DFT results

r2SCAN+U and HSE06 predicts that tetragonal GaMoO6Zr (space group No. 102) has a highest infrared-active longitudinal optical mode frequency of 799 cm⁻¹. As measured, Bi2MoO6 (γ'', orthorhombic, metastable) has a density of 7.85 g/cm³ (X-ray density). HSE06 gives orthorhombic Bi2MoO6 (space group No. 41) a mass density of 7.85 g/cm3 and an energy relative to competing phases of -4 meV per atom. r2SCAN+SOC predicts that p-type conduction in monoclinic Bi3In5S12 (space group No. 12) has a peak thermoelectric power factor per relaxation time at 300 K of 4.7 ×10¹⁰ W/(m K² s), a peak thermoelectric power factor per relaxation time at 600 K of 6.0 ×10¹⁰ W/(m K² s) and a peak thermoelectric power factor per relaxation time at 900 K of 7.2 ×10¹⁰ W/(m K² s). r2SCAN gives orthorhombic AgRhZn6 (space group No. 25) a shear modulus μ of 44.5 GPa, a tensile modulus of 119 GPa, a Poisson's ratio ν of 0.34, a mass density of 8.88 g/cm3, a bulk modulus of 123 GPa and an A_U of 0.60. r2SCAN predicts that rhombohedral BaIn2Sn9 (space group No. 166) has a hyperbolic bandwidth of 0.00 eV and a mean ε2 over 800–2500 nm (interband only, no Drude term) of 73. r2SCAN predicts that MgZn2TeO6 (space group C2/c) (at 600 K) has a frequency at 50% cumulative lattice thermal conductivity for 100 nm grains of 60 cm⁻¹ and a frequency at 90% cumulative lattice thermal conductivity for 100 nm grains of 237 cm⁻¹. r2SCAN predicts that La12Co6Ni (space group Im-3) has a local magnetic moment on Ni of -0.10 Bohr magnetons. HSE06 predicts that zinc-blende CuI has an assured HSE06 hole DOS effective mass of 0.99 mₑ. r2SCAN predicts that rhombohedral Mn4NbTi (space group No. 160) has a Fermi-level DOS projected onto Ti 3d orbitals (per eV per Ti atom) of 0.92, a Fermi-level DOS projected onto Nb 4d orbitals (per eV per Nb atom) of 0.98 and a Fermi-level DOS projected onto Mn 3d orbitals (per eV per Mn atom) of 0.64. r2SCAN predicts that Pb2(CO3)Cl2 (space group P4/mbm) has a conduction-band effective mass of 0.57 mₑ. HISS gives Zr replacing Ta in tetragonal TaW7 (space group No. 115) (sublattice concentration 1/4) a N(E) within ~0.4 eV of E_F of 0.425 states/eV per atom. r2SCAN gives Fe4Co (space group Fmmm) a magnetic moment per atom of 2.48 μ_B/atom.